At the DFT-r2SCAN level, KPdH2 (P4/mmm) shows a volume of the unit cell of 56.48 Å³ and a number of atoms in the cell of 4.

According to DFT-r2SCAN, Zr2SrBaO6 (Fm-3m) has a volume of the unit cell of 584.0 Å³ and a number of formula units Z of 4.

At the r2SCAN+U level, RbFeCl3·2H2O (Pcca) shows a volume of the unit cell of 697.0 Å³ and a number of formula units Z of 4.

At the r2SCAN+rVV10 level, W2Mo2SeTe7 (Pm) shows a volume of the unit cell of 306.2 Å³, a number of formula units Z of 1 and a volume per atom of 25.52 Å³.

According to DFT-PBEsol, Al4Co (Ccce) has a volume of the unit cell (20 atoms) of 323.3 Å³ and a volume per atom of 16.16 Å³.

According to r2SCAN+U, UInBr5 (C2/c) has a volume of the unit cell (28 atoms) of 1109 Å³.

At the RPBE level, Pb2LiRbCl6 (P4/mmm) shows a volume of the unit cell of 386.9 Å³ and a number of formula units Z of 1.

At the DFT-PBEsol level, Y2SH4 (R-3m) shows a volume of the unit cell (hexagonal axes, 21 atoms) of 240.6 Å³.